First-principles data

1. K2Ga2O(BO3)2 (space group P321): r²SCAN ε_inf 2.53, ionic permittivity 4.56, refractive index 1.59, birefringence 0.074, normal-incidence reflectance below the band gap 0.052, electronic polarizability α_e 14.9 Å³ per formula unit
2. Mg6InGa2 (space group Immm): r²SCAN volume-specific absorption cross-section σ_abs/V of a small sphere in H₂O (400–700 nm) 8.5 μm²/μm³, volume-specific absorption cross-section σ_abs/V of a small sphere in H₂O (700–1350 nm) 2.6 μm²/μm³
3. zinc-blende CdTe (space group F-43m, cubic), P substituting for Te next to a Te-site vacancy: HSE06 (remark: the host may rearrange around P_Te–v_Te(-1)) binding energy of the complex for Fermi energy at the conduction band edge (energy released on pairing) 0.19 eV
4. HfNb3C4 (space group Pm-3m): r²SCAN principal EFG component V_zz at the Hf site 0.00 ×10²¹ V/m², principal EFG component V_zz at the Nb site 2.18 ×10²¹ V/m², EFG asymmetry parameter η at the Nb site 0.00, absolute value of the nuclear quadrupole coupling constant of niobium 16.9 MHz, maximum niobium nuclear quadrupole resonance (NQR) frequency 2.81 MHz
5. Cs3Fe2Cl9 (space group P6_3/mmc, hexagonal): r²SCAN+U+rVV10 shifted to the HSE06 gap direct-transition absorption onset at α = 1 × 10⁴ cm⁻¹ 3.31 eV, calculated excess of the optical onset over the energy gap 0.15 eV, direct-transition absorption onset at α = 10 × 10⁴ cm⁻¹ 3.43 eV, 589 nm absorption coefficient due to k-conserving transitions 0.00 per μm, ideal solar cell efficiency for a 0.5 μm thick absorber with direct absorption only 2.2 %
6. Tl2TiO3 (space group Pnma, orthorhombic): r²SCAN E_hull 0.0 meV/atom, atomisation energy per atom 4.97 eV/atom, ρ_calc 7.22 g/cm^3, DFT+SOC formation energy -2.029 eV/atom
7. Cu(100) (Fm-3m) deposited on HfO2(010) (Pbca): r²SCAN+rVV10 shortest distance across the interface 1.92 Å, dipole potential step across the interface 0.110 eV
8. Cu3AuSn6 (space group R-3m, rhombohedral): OFR2 (remark: doubtful: it includes the strain energy of another functional's geometry) formation energy per atom -0.01 eV/atom
9. ZrAlSi (space group Cmcm, orthorhombic): r²SCAN absolute value of the nuclear quadrupole coupling constant of aluminum 4.98 MHz, maximum aluminum nuclear quadrupole resonance (NQR) frequency 1.49 MHz, principal EFG component V_zz at the Si site -1.89 ×10²¹ V/m², EFG asymmetry parameter η at the Si site 0.08
10. SeF4 (space group P2_12_12_1, orthorhombic): r²SCAN+rVV10 ΔE(VB1–VB2) 0.20 eV
11. Cu2MgAsSe4 (space group I-42m, tetragonal): r²SCAN CIE 1976 lightness 65, CIELAB a* -5, CIE b* 4, CIELAB chroma C* 6
12. Cu(BF4)2 (space group C2/m, monoclinic): HSE06 calculated energy band gap 4.63 eV
13. CaSnSiS4 (space group P21/m): r²SCAN+rVV10 formation energy per atom -1.15 eV/atom
14. (NH4)2Pt(C2O4)2·2H2O (space group P2_1/c, monoclinic): r²SCAN+rVV10 number of 2p electrons per nitrogen atom in filled states 4.2, centre of gravity of the occupied N 2p states with respect to the top of the valence band -7.38 eV, number of 1s electrons per hydrogen atom in filled states 0.4, centre of gravity of the occupied H 1s states with respect to the top of the valence band -7.61 eV, number of 5d electrons per platinum atom in filled states 8.4, centre of gravity of the occupied Pt 5d states with respect to the top of the valence band -1.19 eV
15. SnVO4 (space group Cmmm, orthorhombic), at 600 kelvin: r²SCAN+U third-order force as a percentage of the second-order force for classical thermal displacements 19, percentage share of four-phonon interactions in the scattering of heat-conducting phonons 10, percentage of κ_lat carried by phonon coherences 7
16. HfZn5 (space group Cmmm, orthorhombic): MACE-MPA-0 (machine-learned potential) G_Hill 44.34 GPa, Young's modulus (Voigt–Reuss–Hill average) 115.7 GPa, Poisson's ratio ν_H in the Hill approximation 0.305, speed of sound (longitudinal, polycrystalline) 4.234 km s⁻¹, isotropic aggregate V_S 2.243 km s⁻¹, elastic Debye temperature θ_D 297.0 K